Calculations on PdLa3O6 (R-3) with r²SCAN yield a La RMS displacement per axis at 0 K of 0.032 Å, a Pd RMS displacement per axis at 0 K of 0.032 Å and an O RMS displacement per axis at 0 K of 0.059 Å.

Calculations on CoZn2TeO6 (C2/c) with r2SCAN+U yield a Zn RMS displacement per axis at 0 K of 0.041 Å, a Co RMS displacement per axis at 0 K of 0.041 Å, a Te RMS displacement per axis at 0 K of 0.028 Å and an O RMS displacement per axis at 0 K of 0.054 Å.

With r²SCAN, we obtain for TaAlO4 (P21/c) an Al RMS displacement per axis at 0 K of 0.045 Å, a Ta RMS displacement per axis at 0 K of 0.028 Å and an O RMS displacement per axis at 0 K of 0.051 Å.

Calculations on Y2CSe (R3m) with r²SCAN yield an Y RMS displacement per axis at 0 K of 0.036 Å, a C RMS displacement per axis at 0 K of 0.062 Å and a Se RMS displacement per axis at 0 K of 0.040 Å.

With r²SCAN, we obtain for VCu3Se2S2 (Cmm2) a Cu RMS displacement per axis at 0 K of 0.049 Å, a V RMS displacement per axis at 0 K of 0.039 Å, a Se RMS displacement per axis at 0 K of 0.042 Å and a S RMS displacement per axis at 0 K of 0.049 Å.

With r2SCAN+rVV10, we obtain for Ga2CuAsTe2 (I-4m2) a Cu RMS displacement per axis at 0 K of 0.050 Å, a Ga RMS displacement per axis at 0 K of 0.044 Å, an As RMS displacement per axis at 0 K of 0.041 Å and a Te RMS displacement per axis at 0 K of 0.038 Å.

With r²SCAN, we obtain for Zr2NiP (P21/m) a Zr RMS displacement per axis at 0 K of 0.035 Å, a Ni RMS displacement per axis at 0 K of 0.041 Å and a P RMS displacement per axis at 0 K of 0.045 Å.

Calculations on BaBiPtO6 (P312) with r²SCAN yield a Ba RMS displacement per axis at 0 K of 0.041 Å, a Bi RMS displacement per axis at 0 K of 0.032 Å, a Pt RMS displacement per axis at 0 K of 0.030 Å and an O RMS displacement per axis at 0 K of 0.062 Å.

Calculations on Pd3Sr2O8 (C2/m) with r²SCAN yield a Sr RMS displacement per axis at 0 K of 0.039 Å, a Pd RMS displacement per axis at 0 K of 0.030 Å and an O RMS displacement per axis at 0 K of 0.055 Å.

With r²SCAN, we obtain for AgBO2 (I-42d) an Ag RMS displacement per axis at 0 K of 0.040 Å, a B RMS displacement per axis at 0 K of 0.051 Å and an O RMS displacement per axis at 0 K of 0.053 Å.

Calculations on ordered CaZr0.5Ti0.5SiO5 (P-1) with r²SCAN yield a Ca RMS displacement per axis at 0 K of 0.053 Å, a Zr RMS displacement per axis at 0 K of 0.034 Å, a Ti RMS displacement per axis at 0 K of 0.039 Å, a Si RMS displacement per axis at 0 K of 0.040 Å and an O RMS displacement per axis at 0 K of 0.056 Å.

Calculations on MnF2 (Pbcn) with r2SCAN+U yield a Mn RMS displacement per axis at 0 K of 0.046 Å and a F RMS displacement per axis at 0 K of 0.067 Å.

Calculations on Sc2SiS (R-3m) with r²SCAN yield a Sc RMS displacement per axis at 0 K of 0.046 Å, a Si RMS displacement per axis at 0 K of 0.049 Å and a S RMS displacement per axis at 0 K of 0.048 Å.

Calculations on SnMgLa2O6 (P21/c) with r²SCAN yield a La RMS displacement per axis at 0 K of 0.033 Å, a Mg RMS displacement per axis at 0 K of 0.048 Å, a Sn RMS displacement per axis at 0 K of 0.029 Å and an O RMS displacement per axis at 0 K of 0.057 Å.

With r2SCAN+rVV10, we obtain for TlAgI2 (I4/mcm) a Tl RMS displacement per axis at 0 K of 0.051 Å, an Ag RMS displacement per axis at 0 K of 0.059 Å and an I RMS displacement per axis at 0 K of 0.048 Å.

With r2SCAN+rVV10, we obtain for BiTeI (P3m1) a Bi RMS displacement per axis at 0 K of 0.039 Å, a Te RMS displacement per axis at 0 K of 0.043 Å and an I RMS displacement per axis at 0 K of 0.047 Å.